Computed values

[r2SCAN+U+rVV10 shifted to the HSE06 gap] Mn2SnCl6 (P-31m): index of refraction at 589 nm for light polarized perpendicular to the c-axis = 2.06, c-axis refractive index at 589 nm = 2.07
[r2SCAN shifted to the HSE06 gap with spin–orbit coupling] trigonal CsAu₃Te₂ (P3̄m1): index of refraction at 589 nm for light polarized perpendicular to the c-axis = 3.01, c-axis refractive index at 589 nm = 3.08
[r2SCAN shifted to the HSE06 gap] orthorhombic Cs₅Au₄Br (Immm): n (E ∥ a, λ = 589 nm) = 2.15, refractive index for 589 nm light polarised parallel to the b-axis = 2.15, c-axis refractive index at 589 nm = 2.14
[r2SCAN shifted to the HSE06 gap with spin–orbit coupling] monoclinic NaUO₃Cl (P2₁/m): refractive index at 589 nm at 4° to the c axis = 1.89, refractive index (589 nm, nearly ⊥ bc plane) = 1.91, refractive index for 589 nm light polarised parallel to the b-axis = 2.03
[r2SCAN shifted to the HSE06 gap] monoclinic PbTiO₃ (P2₁/m): index of refraction at 589 nm almost perpendicular to the ab-plane = 2.24, refractive index for 589 nm light polarised parallel to the b-axis = 2.26, principal refractive index at 589 nm (7° from a) = 2.37 [measured: PbTiO3 (P4mm): refractive index 2.52 (in the basal plane, n_infinity, electronic long-wavelength limit)]
[r2SCAN shifted to the HSE06 gap] monoclinic FrLi₅(BO₃)₂ (C2/c): refractive index at 589 nm at 18° to the c axis = 1.61, refractive index for 589 nm light polarised parallel to the b-axis = 1.63, principal refractive index at 589 nm (62° from a) = 1.64
[r2SCAN+rVV10 shifted to the HSE06 gap] triclinic C₂₂H₃₀Cl₄N₈Pd (P1̄): refractive index (589 nm, nearly ⊥ bc plane) = 1.61, refractive index at 589 nm at 32° to the c axis = 1.74, principal refractive index at 589 nm (31° from b) = 1.81
[r2SCAN+rVV10 shifted to the HSE06 gap] tetragonal Ca₈As₅Br (I4̄): index of refraction at 589 nm for light polarized perpendicular to the c-axis = 3.30, c-axis refractive index at 589 nm = 3.39
[r2SCAN+rVV10 shifted to the HSE06 gap] monoclinic C₈H₉NO₂ (P2₁/c): refractive index for 589 nm light polarised parallel to the b-axis = 1.65, refractive index at 589 nm at 17° to the c axis = 1.85, principal refractive index at 589 nm (15° from a) = 2.16
[r2SCAN shifted to the HSE06 gap] monoclinic Na₂CdPd₂O₆ (C2/m): refractive index along c* at a wavelength of 589 nm = 2.30, refractive index for 589 nm light polarised parallel to the b-axis = 2.73, n (E ∥ a, λ = 589 nm) = 2.76
[PBEsol] cubic TiIr (Pm3̄m), at 4 GPa (remark: doubtful: two programs disagree under PBEsol): real part of the complex refractive index at 589 nm = 3.424, extinction coefficient k at 193 nm = 2.380
[r2SCAN shifted to the HSE06 gap] K4Er3ScO8 (R-3m): index of refraction at 589 nm for light polarized perpendicular to the c-axis = 1.86, c-axis refractive index at 589 nm = 1.79
[r2SCAN shifted to the HSE06 gap] triclinic AgTeO₄ (P1̄): principal refractive index at 589 nm (26° from a) = 3.55, principal refractive index at 589 nm (41° from b) = 2.98, refractive index at 589 nm at 26° to the c axis = 4.94
[r2SCAN shifted to the HSE06 gap] orthorhombic Ca₄NF₅ (Immm): n (E ∥ a, λ = 589 nm) = 1.73, refractive index for 589 nm light polarised parallel to the b-axis = 1.69, c-axis refractive index at 589 nm = 1.72
[r2SCAN+U shifted to the HSE06 gap] rhombohedral W₂(PO₄)₃ (R3̄): index of refraction at 589 nm for light polarized perpendicular to the c-axis = 1.95, c-axis refractive index at 589 nm = 2.01
[r2SCAN shifted to the HSE06 gap with spin–orbit coupling] monoclinic LiTlZnTe₂ (C2/m): n (E ∥ a, λ = 589 nm) = 3.41, refractive index for 589 nm light polarised parallel to the b-axis = 3.79, refractive index along c* at a wavelength of 589 nm = 3.89
[r2SCAN+rVV10 shifted to the HSE06 gap] Cs3CeBi2Se6 (C2/m): refractive index along c* at a wavelength of 589 nm = 2.43, refractive index for 589 nm light polarised parallel to the b-axis = 2.61, n (E ∥ a, λ = 589 nm) = 2.61
[r2SCAN shifted to the HSE06 gap] Li5Pt2H9 (I4/mcm): index of refraction at 589 nm for light polarized perpendicular to the c-axis = 2.47, c-axis refractive index at 589 nm = 2.25
[r2SCAN+rVV10 shifted to the HSE06 gap] triclinic C₁₃H₁₈ClNO (P1̄): principal refractive index at 589 nm (49° from a) = 1.66, principal refractive index at 589 nm (14° from b) = 1.72, refractive index at 589 nm at 39° to the c axis = 1.82
[r2SCAN+rVV10 shifted to the HSE06 gap] monoclinic Tl₂AgTaS₄ (P2₁/c): refractive index at 589 nm normal to the bc plane = 2.81, refractive index for 589 nm light polarised parallel to the b-axis = 2.84, c-axis refractive index at 589 nm = 2.92
[r2SCAN shifted to the HSE06 gap] BaRh2Ge4S6 (Pbca): n (E ∥ a, λ = 589 nm) = 4.22, refractive index for 589 nm light polarised parallel to the b-axis = 3.73, c-axis refractive index at 589 nm = 3.70
[r2SCAN shifted to the HSE06 gap] monoclinic Ca₂V₂O₇ (C2/m): principal refractive index at 589 nm (20° from a) = 1.92, refractive index for 589 nm light polarised parallel to the b-axis = 1.99, refractive index at 589 nm at 32° to the c axis = 2.01
[r2SCAN shifted to the HSE06 gap] tetragonal Li₂PbCdO₄ (I4̄2m): index of refraction at 589 nm for light polarized perpendicular to the c-axis = 2.52, c-axis refractive index at 589 nm = 2.61
[r2SCAN+rVV10 shifted to the HSE06 gap] C5H6FN3O3 (P21/m): refractive index for 589 nm light polarised parallel to the b-axis = 1.44, principal refractive index at 589 nm (42° from a) = 1.74, refractive index at 589 nm at 41° to the c axis = 1.97